First-principles data

| crystal | space group | functional | result |
|---|---|---|---|
| Li$_3$ScSb$_2$ | P-3m1 | r2SCAN meta-GGA | volume of the unit cell (Z = 1) 118.2 Å³ |
| TaCo$_6$Ag$_5$ | Cmmm | r2SCAN meta-GGA | cell volume 346.6 Å³; number of atoms in the cell 24 |